ordered LuIn0.5Ga0.5 in P4/mmm by HSE -> formation energy per atom -0.5 eV atom⁻¹
K3Pt2O6 in R-3 by r²SCAN -> formation energy per atom -1.2 eV atom⁻¹
Ag3Sn2Si3P6 in I-43m, Ag vacancy by r2SCAN with HSE06 band edges -> (0/-1) charge transition level above the VBM 0.02 eV, (0/-1) charge transition level below the CBM 0.49 eV
Pd9AlIn2 in Immm, (001) in-plane biaxial strain of +1.6% by HSEsol -> calculated energy gap 0.0 eV
MgSiPSb in Cc by PBEsol+SOC -> effective mass of electrons 0.34 m_e
Hf4CoP in P4/mcc by r²SCAN -> u_rms,∥c(Hf, 298 K) 0.076 Å, rms vibrational amplitude of hafnium in a direction perpendicular to c at 298 K 0.072 Å, u_rms,∥c(Co, 298 K) 0.074 Å, rms vibrational amplitude of cobalt in a direction perpendicular to c at 298 K 0.082 Å, u_rms,∥c(P, 298 K) 0.097 Å, rms vibrational amplitude of phosphorus in a direction perpendicular to c at 298 K 0.073 Å
Y4Ti3O12 in P-1, electron carriers by HSE06+SOC (remark: The electrons are so heavy that they may hop rather than move in bands, which the calculation assumes) -> absolute Seebeck coefficient S(T = 900 K) at doping level N = 1e+18 cm⁻³ -782 uV/K, absolute Seebeck coefficient S(T = 900 K) at doping level N = 1e+19 cm⁻³ -583 uV/K, absolute Seebeck coefficient S(T = 900 K) at doping level N = 1e+20 cm⁻³ -384 uV/K, absolute Seebeck coefficient S(T = 900 K) at doping level N = 1e+21 cm⁻³ -184 uV/K
Pb(001) on top of C(0001) (graphite type) by r2SCAN+rVV10 -> equilibrium interface separation d_eq 3.61 Å
WCr4Al in F-43m by HSE -> calculated energy gap 0.0 eV
ordered Ba0.5Sr0.5RhN in P-4m2 by r²SCAN -> second-order elastic constant C11 289 GPa, second-order elastic constant C12 46.9 GPa, second-order elastic constant C13 50.3 GPa, second-order elastic constant C33 125 GPa, second-order elastic constant C44 31.0 GPa, second-order elastic constant C66 24.5 GPa
BaCaSi in Pnma, 300 K by r²SCAN -> intragrain lattice thermal conductivity along a for a grain size of 100 nm 1.1 W/m-K, b-axis κ_ph within one 100 nm crystallite 1.6 W/m-K, lattice contribution to the thermal conductivity along c within one grain of size 100 nm 1.4 W/m-K
In2VAsO8 in Amm2 by r²SCAN -> formation energy per atom -2.0 eV atom⁻¹